Simulation summary

Q: What does r2SCAN give for CaZn8 (I4/mmm, No. 139) (remark: elastically unstable)?
A: The elastic constant (C11) is 54.9 GPa, the elastic constant (C12) is 86.9 GPa, the elastic constant (C13) is 43.5 GPa, the elastic constant (C33) is 118 GPa, the elastic constant (C44) is 27.2 GPa and the elastic constant (C66) is 26.4 GPa.

Q: What does r2SCAN+rVV10 give for BaGeTe2 (C2/c)?
A: The elastic constant (C46) is 0.6 GPa.